DFT results

Ta<sub>3</sub>Si<sub>4</sub>C<sub>5</sub>Ge<sub>2</sub> [Cm, monoclinic] was studied in MACE-MPA-0 (machine-learned potential), where its volume of the unit cell (Z = 2) equals 353.8 Å³ and its volume per atom equals 12.63 Å³.